First-principles data

Formula & Space group & System & Theory & Remark & Result \\
\hline
monoclinic Li$_{3}$NiH$_{6}$ & C2/m, no. 12 & - & PBEsol & doubtful: it relaxed to a cell whose proportions differ from the given one's by over 8% & density of states within about 0.2 eV of the Fermi level 0.163 states/eV per atom \\
SrCuMnGe2 & I-4m2 & +3% uniaxial strain along [001] & PBEsol+SOC & - & density of states within about 0.2 eV of the Fermi level 0.558 states/eV per atom; largest spin moment on one atom 3.146 μB; largest orbital moment on one atom, in size 0.013 μB \\